DFT results

Crystal	Method	Remark	Phonon entropy Sph (T = 300 K) [k_B per atom]	Zero-point energy per atom [meV per atom]
non-crystalline 65.5ZnO-13In2O3-21.5SnO2 (mol%)	r²SCAN+rVV10	a learned potential made the glass	2.71	60.4
non-crystalline Si0.56La0.36Al0.08O1.407N0.248	r²SCAN+rVV10	a learned potential made the glass	2.12	86.3
a-Co71B23Ta6	r2SCAN meta-GGA	a learned potential made the glass	2.99	50.2
amorphous In59Zn27Ga14 oxide	r²SCAN+rVV10	a learned potential made the glass	2.69	60.5
amorphous Si94Ca6 oxynitride with 27% N	r²SCAN+rVV10	a learned potential made the glass; the cells have voids	1.56	105
a-Co68B32	r2SCAN meta-GGA	a learned potential made the glass	2.67	56.9
a-Ni64Zr19Ti17	r2SCAN meta-GGA	a learned potential made the glass; some cells are partly ordered	3.91	32.7
non-crystalline 78HfO2-22BaO (mol%)	r²SCAN+rVV10	a learned potential made the glass	2.77	62.1
non-crystalline C75B25 (density 3.028 g/cm³)	r²SCAN+rVV10	a learned potential made the glass; the glass is under strong stress	0.558	157
non-crystalline 83ZnO-17In2O3 (mol%)	r²SCAN+rVV10	a learned potential made the glass	2.81	57.6
a-Ni57Zr35Si8	r2SCAN meta-GGA	a learned potential made the glass	3.98	32.3
non-crystalline 72.6SiO2-15.9B2O3-11.5P2O5 (mol%)	r²SCAN+rVV10	a learned potential made the glass	1.71	111
non-crystalline 80SnO2-12SiO2-8WO3 (mol%)	r²SCAN+rVV10	a learned potential made the glass	2.29	73.8
non-crystalline As22Ge21Se51S6	r²SCAN+rVV10	a learned potential made the glass	4.73	29.0
non-crystalline Si22C40H38 (density 1.772 g/cm³)	r²SCAN+rVV10	a learned potential made the glass	0.955	181
non-crystalline 60Ta2O5-23Nb2O5-17La2O3 (mol%)	r²SCAN+rVV10	a learned potential made the glass	2.55	69.0
a-Ni50B28W22	r2SCAN meta-GGA	a learned potential made the glass	3.08	50.9
non-crystalline P9Se91	r²SCAN+rVV10	a learned potential made the glass	5.17	26.7
amorphous Nb37Al35La28 oxide	r²SCAN+rVV10	a learned potential made the glass	2.31	72.8
non-crystalline Ge34As21Se45	r²SCAN+rVV10	a learned potential made the glass	4.70	28.1
amorphous As21Se79	r²SCAN+rVV10	a learned potential made the glass	5.23	25.1
a-Co59B26Fe15	r2SCAN meta-GGA	a learned potential made the glass	2.84	53.1
a-Zr66.7Ni33.3	r2SCAN meta-GGA	a learned potential made the glass	4.58	25.8
non-crystalline 86.9Y2O3-13.1HfO2 (mol%)	r²SCAN+rVV10	a learned potential made the glass	2.59	58.8